Calculated properties

With r²SCAN, we obtain for NaLiPdF6 in P4_2nm a ΔE(VB1–VB2) of 0.00 eV.
Calculations on C15H12BF4N3O in P-1 with r²SCAN+rVV10 yield a ΔE(VB1–VB2) of 0.24 eV.
Calculations on Sr2PbS3 in Immm with r²SCAN+rVV10 yield a ΔE(VB1–VB2) of 0.89 eV.
With r²SCAN+rVV10, we obtain for CsSb4O6Br in P6/mmm a ΔE(VB1–VB2) of 0.11 eV.
With r²SCAN+rVV10, we obtain for LaGaSe2 in Pmc2_1 a ΔE(VB1–VB2) of 1.83 eV.
With r²SCAN+rVV10, we obtain for C22H38N2O6S2 in P-1 a ΔE(VB1–VB2) of 0.55 eV.
With r²SCAN, we obtain for Rb2Mg3O4 in C2/c a ΔE(VB1–VB2) of 0.00 eV.
With r²SCAN, we obtain for LiBaLuO3 in Cmcm a ΔE(VB1–VB2) of 0.00 eV.
Calculations on Cs2PoOF4 in Cmcm with r²SCAN yield a ΔE(VB1–VB2) of 0.00 eV.
With r²SCAN+rVV10, we obtain for C8H10N8O2 in P2_1/c a ΔE(VB1–VB2) of 0.00 eV.
With r²SCAN+rVV10, we obtain for Cs2LiScI6 in P-3m1 a ΔE(VB1–VB2) of 0.12 eV.
With r²SCAN, we obtain for CaZnSiO4·H2O in Cc a ΔE(VB1–VB2) of 0.00 eV.